DFT results

MnAl2Te4 (space group I-4, no. 82) | r2SCAN+rVV10 | B/G ratio 1.88 | v_l 3.48 km s⁻¹ | sound velocity v_T (shear mode) 1.94 km s⁻¹ | mean acoustic wave velocity 2.17 km s⁻¹ | Debye temp. 204 K | glass limit of κ_lat 0.41 W m-1 K-1
C24H24Cl2CuN8O10 (space group P-1, no. 2) | r2SCAN+rVV10 | magnetization 0.017 T
Sc6C2I11 (space group P-1, no. 2) | r2SCAN+rVV10 | C–C nearest-neighbor distance 1.41 Å | distance between the nearest scandium and carbon atoms 2.06 Å | distance between the nearest scandium and iodine atoms 2.80 Å
Mg2FeF6 (space group P42/mnm, no. 136) | HSE06 | calculated energy band gap 4.3 eV
cubic perovskite PbSnO3 (space group Pm-3m) | r2SCAN (remark: doubtful) | hole effective mass (harmonic mean over directions) 1.432 m₀
TbCrO4 (space group I41/amd, no. 141), (110) slab, outermost layer 2 O, subsurface TbCr, pattern: 2 of 2 that end so | r2SCAN | mean in-plane tensile surface stress 1.4 N/m
Al2GeSe (space group I-42d, no. 122), Se-on-Ge antisite, in the growth that favours it most | r2SCAN with HSE06 band edges (remark: further charges may be stable) | E_form at the VBM (q = +2) -0.74 eV | E_form at the VBM (q = 0) 1.79 eV
RbAg5S3 (space group P-62c, no. 190) | r2SCAN | conduction-band effective mass 0.19 m₀
LiC6 (space group P-6m2, no. 187) | r2SCAN | calculated energy band gap 0.0 eV [lab value: LiC6 (P6/mmm): band gap = 0 eV (a metal, no gap)]
Ba2RhCu3Sb4 (space group P-4m2, no. 115) | r2SCAN | avg. Bader charge (Ba) 1.27 e | avg. Bader charge (Rh) -0.64 e | avg. Bader charge (Cu) -0.11 e | avg. Bader charge (Sb) -0.39 e
Ga2AlAsSb2 (space group I-4m2, no. 119), -2% uniaxial strain along [110] | PET-OMat-S (machine-learned potential) | wavenumber of the lowest-lying optical phonon at the Brillouin zone centre (negative if imaginary) 29.68 cm-1
LiAs3O8 (space group C2/m, no. 12) | r2SCAN | mean distance d_avg of the 2 nearest atoms from the Li site 1.919 Å
Y4Cr2NbSbO14 (space group C2/m) | r2SCAN+U | volume 12 Å3/atom
Ti2Se5 (space group C2/m, no. 12) | r2SCAN+rVV10 | formation energy from the elements -1.1 eV/atom
C7H7IO2 (space group P21, no. 4) | r2SCAN+rVV10 | EFG V_zz (I) 108 ×10²¹ V/m² | asymmetry parameter of the electric field gradient at I 0.17 | magnitude of the I quadrupole coupling constant 1793 MHz | highest zero-field quadrupole resonance frequency of the I nuclei 535 MHz
Cu2AgAu6 (space group C2/m, no. 12) | r2SCAN | shear modulus μ 21.3 GPa | Young modulus 61.0 GPa | Poisson's ratio (μ) 0.43 | mass density 16 g/cm³ | bulk modulus 146 GPa | universal anisotropy index A^U 4.1
La2Pd2Si (space group C2/c, no. 15) | r2SCAN | bare Drude plasma energy 1.73 eV | smallest eigenvalue of the unscreened plasma frequency tensor 1.17 eV | lowest plasmon energy ħω_pl 12.47 eV | solar energy absorption of an opaque layer 45 % | visible light transmission (VLT) through a 10 nm film 25 % | spectral width of the hyperbolic regime 0.00 eV
Cu8O7 (space group Cm, no. 8) | HSE06 | calculated energy band gap 0.3 eV
monolayer BiOBr on Al(100) | r2SCAN+rVV10 | unrelaxed separation energy per unit area 0.268 J m-2 | interlayer distance 3.50 Å | contact work function 4.31 eV | sheet-induced vacuum level shift 0.185 eV
LaNi3Ga4 (space group P4/mmm, no. 123) | r2SCAN | magnitude of the Ga quadrupole coupling constant 14.7 MHz | highest zero-field quadrupole resonance frequency of the Ga nuclei 7.92 MHz
MgSc2O4 (space group Cmce) | HSE06 (remark: doubtful) | hole effective mass (harmonic mean over directions) 1.959 m₀
Pt5Be3 (space group P4/mmm, no. 123), (001) slab | r2SCAN | γ_surf 1.9 J m-2
AgF3 (space group P6122, no. 178), (11-22) slab | r2SCAN | γ_surf 0.3 J m-2
ordered AlSb0.75As0.25 (space group P63mc, no. 186) | r2SCAN+rVV10 | K_0 61 GPa
CsKSnO3 (space group Cmcm, no. 63) | HSE06 | calculated energy band gap 3.8 eV
CuIn2AsTe2 (space group I-4m2, no. 119), hole carriers | HSE06+SOC | Seebeck coefficient at 300 K and a carrier concentration of 1e+18 cm⁻³ 401 uV/K | Seebeck coefficient at 300 K and a carrier concentration of 1e+19 cm⁻³ 221 uV/K | Seebeck coefficient at 300 K and a carrier concentration of 1e+20 cm⁻³ 89 uV/K | Seebeck coefficient at 300 K and a carrier concentration of 1e+21 cm⁻³ 29 uV/K
BaN (space group C2/m, no. 12), at 300 K | r2SCAN+rVV10 | single-grain lattice thermal conductivity κ_l (a axis, 100 nm grain) 1.3 W m-1 K-1 | lattice contribution to the thermal conductivity along b within one grain of size 100 nm 2.5 W m-1 K-1 | intragrain lattice thermal conductivity along c for a grain size of 100 nm 1.7 W m-1 K-1
In2Te2S (space group Imm2, no. 44) | r2SCAN+rVV10 and r2SCAN (remark: signs depend on the cell's orientation) | piezoelectric strain tensor component d15 -2.7 pC/N | piezoelectric strain tensor component d24 25.5 pC/N | piezoelectric strain tensor component d31 -1.4 pC/N | piezoelectric strain tensor component d32 1.0 pC/N | piezoelectric strain tensor component d33 4.7 pC/N
erbium arsenide (100) (Fm-3m) on a magnesium tetraboride (101) (Pnma) substrate | r2SCAN+rVV10 (remark: this method failed a lab check: work of separation) | work of separation per unit area 1.57 J m-2
Bi4V2O11 (space group P-1, no. 2), native O interstitial, in the growth that favours it most | r2SCAN with HSE06 band edges (remark: further charges may be stable) | defect formation energy E^f for a mid-gap Fermi level 0.88 eV
Ba7BiSb2O2 (space group I4/mmm, no. 139), neutral H interstitial defect, 24-atom cell, from the pure elements | HSE06 (remark: doubtful: it includes the strain energy of another functional's geometry) | formation energy E_f -0.6 eV
Pd2ScTe4 (space group P-3m1, no. 164) | r2SCAN+rVV10 | net magnetization 0.0 μB/atom